Ag₈ZnGa₂ (C2/m, #12) by DFT (r2SCAN) -> absolute value of the nuclear quadrupole coupling constant of gallium 9.27 MHz, max. NQR freq. (Ga) 4.66 MHz